{"formula": "trigonal AsF12Na2Sb", "sg": "P312", "case": "temperature: 300", "xc": "PET-MAD, anharmonic (SCPH), static frequency at 300 K, on a structure that the potential relaxed and DFT didn't", "static frequency of the lowest Γ-point optical phonon at 300 K from SCPH with a machine-learned potential [cm-1]": 45}
{"formula": "HgCd3P2I2", "sg": "P21", "case": "temperature: 300", "xc": "PET-MAD, anharmonic (SCPH), static frequency at 300 K (on a structure that the potential relaxed and DFT didn't)", "static frequency of the lowest Γ-point optical phonon at 300 K from SCPH with a machine-learned potential [cm-1]": 23}
{"formula": "trigonal CuLi2N", "sg": "P-3m1", "case": "temperature: 300", "xc": "PET-OMAD, anharmonic (SCPH), static frequency at 300 K, on a structure that the potential relaxed and DFT didn't", "static frequency of the lowest Γ-point optical phonon at 300 K from SCPH with a machine-learned potential [cm-1]": 196}
{"formula": "tetragonal Ag2Li2Na2Se3", "sg": "I4mm", "case": "temperature: 300", "xc": "PET-MAD, anharmonic (SCPH), static frequency at 300 K, on a structure that the potential relaxed and DFT didn't", "static frequency of the lowest Γ-point optical phonon at 300 K from SCPH with a machine-learned potential [cm-1]": 40}
{"formula": "tetragonal BaSn4Te5", "sg": "I4/mmm", "case": "temperature: 300", "xc": "PET-OMAD, anharmonic (SCPH), static frequency at 300 K (on a structure that the potential relaxed and DFT didn't)", "static frequency of the lowest Γ-point optical phonon at 300 K from SCPH with a machine-learned potential [cm-1]": 8}